{"formula": "ordered Cd0.375Hg0.125Zn0.5Se", "sg": "R3m", "xc": "Stillinger-Weber (force field)", "conventional cell volume (hexagonal axes, 48 atoms) [Å³]": 1206}
{"formula": "NiAl", "sg": "R-3m", "xc": "GGA-PBEsol", "volume of the unit cell (hexagonal axes) [Å³]": 73.22, "number of formula units Z": 3, "volume per atom [Å³]": 12.20}
{"formula": "MoTiN2", "sg": "P-6m2", "xc": "RPBE", "unit-cell volume [Å³]": 46.91, "number of formula units Z": 1}
{"formula": "spinel Ga2CuO4", "xc": "MACE-MPA-0 (machine-learned potential)", "conventional cell volume (Z = 8) [Å³]": 600.2, "volume per atom [Å³]": 10.72}
{"formula": "Cd2NiCo", "sg": "P4/mmm", "xc": "r2SCAN+rVV10", "volume of the unit cell [Å³]": 59.65, "number of atoms in the cell": 4, "volume per atom [Å³]": 14.91}
{"formula": "BiSnAu2", "sg": "Pmmn", "xc": "GGA-PBEsol", "unit cell volume [Å³]": 190.0, "number of formula units Z": 2}
{"formula": "NiCoScF7", "sg": "P-1", "xc": "r2SCAN+U", "volume of the unit cell (80 atoms) [Å³]": 970.4}
{"formula": "TaCsB2O6", "sg": "P-1", "xc": "r²SCAN", "cell volume V (20 atoms) [Å³]": 287.4}
{"formula": "ZnNiC4N4", "sg": "P4_2/mcm", "xc": "HSE06", "unit-cell volume [Å³]": 366.4, "number of formula units Z": 2}
{"formula": "HgLiNaSiSe4", "sg": "I-4", "xc": "rMS-RPBEl", "cell volume V (Z = 2) [Å³]": 437.0}
{"formula": "Cu3AuZn4", "sg": "P4/mmm", "xc": "GGA-PBEsol", "cell volume [Å³]": 104.6, "number of atoms in the cell": 8, "volume per atom [Å³]": 13.07}
{"formula": "PbAuLaO", "sg": "P4/nmm", "xc": "optB86b-vdW", "unit cell volume (8 atoms) [Å³]": 213.9}
{"formula": "In2Y6O", "sg": "Fm-3m", "xc": "LAK", "unit cell volume [Å³]": 952.5, "number of atoms in the cell": 36, "volume per atom [Å³]": 26.46}
{"formula": "ZnMgSe2", "sg": "P4/mmm", "xc": "r²SCAN", "volume of the unit cell [Å³]": 78.59, "number of formula units Z": 1}
{"formula": "Te3MoO12", "sg": "R-3", "xc": "optB88-vdW", "cell volume V (hexagonal axes) [Å³]": 623.6, "number of formula units Z": 3}
{"formula": "MnCaC", "sg": "P4/nmm", "xc": "r2SCAN+rVV10", "unit-cell volume (Z = 2) [Å³]": 97.08}
{"formula": "TaNF2", "sg": "Pbca", "xc": "r2SCAN+rVV10", "unit cell volume (32 atoms) [Å³]": 376.3}
{"formula": "ordered Zr0.25Hf0.75C", "sg": "Pmmm", "xc": "GGA-PBEsol", "unit cell volume (8 atoms) [Å³]": 98.73}
{"formula": "YMn3B4O12", "sg": "R3", "xc": "r2SCAN+U", "cell volume (hexagonal axes, Z = 3) [Å³]": 594.6, "volume per atom [Å³]": 9.910}
{"formula": "CoLaP", "sg": "I4_1md", "xc": "optB88-vdW", "unit cell volume (12 atoms) [Å³]": 228.3}
{"formula": "Si6GeC5", "sg": "P31m", "xc": "GGA-PBEsol", "cell volume [Å³]": 140.7, "number of formula units Z": 1}
{"formula": "HfSSe", "sg": "P3m1", "xc": "PET-OMAD-S+D3(BJ) (machine-learned potential)", "volume of the conventional unit cell (Z = 1) [Å³]": 64.12}
{"formula": "AlGaSb2", "sg": "P3m1", "xc": "PET-MAD-S 1.6 (machine-learned potential)", "unit-cell volume [Å³]": 350.8, "number of formula units Z": 3}
{"formula": "Au2CuAl", "sg": "P4/mmm", "xc": "MS-PBEl", "unit-cell volume [Å³]": 59.82, "number of atoms in the cell": 4, "volume per atom [Å³]": 14.96}
{"formula": "Sc2Mg2Cu", "sg": "I4/mmm", "xc": "r²SCAN", "volume of the conventional unit cell (10 atoms) [Å³]": 207.0}
{"formula": "Sb2Te2S", "sg": "R-3m", "xc": "r2SCAN+D4", "cell volume V (hexagonal axes) [Å³]": 453.0, "number of formula units Z": 3}
{"formula": "K2Fe2O7B2", "sg": "P321", "xc": "r2SCAN+U", "cell volume V (Z = 3) [Å³]": 571.7}
{"formula": "CsCl-type InPd", "xc": "LAK", "unit cell volume [Å³]": 37.54, "number of atoms in the cell": 2}
{"formula": "NaBeAs", "sg": "P-6m2", "xc": "MACE-MPA-0 (machine-learned potential)", "cell volume [Å³]": 57.44, "number of atoms in the cell": 3, "volume per atom [Å³]": 19.15}
{"formula": "Al4BPAs4", "sg": "Imm2", "xc": "r²SCAN", "unit cell volume [Å³]": 409.2, "number of atoms in the cell": 20}
{"formula": "Al3AgNi2Sc3", "sg": "P-62m", "xc": "r²SCAN", "cell volume V [Å³]": 150.6, "number of formula units Z": 1}
{"formula": "GaIn3N4", "sg": "P3m1", "xc": "GFN1-xTB (tight binding)", "unit cell volume [Å³]": 129.1, "number of formula units Z": 1, "volume per atom [Å³]": 16.13}